Computed values

Formula  Space group  Case  Theory  Third-order force as a percentage of the second-order force for classical thermal displacements  % of heat-carrying phonon scattering from 4ph processes  Coherences' conductivity κ_C as a percentage of total lattice thermal conductivity
ScPtBi  F-43m  at 600 K  DFT (r2SCAN)  24  15  1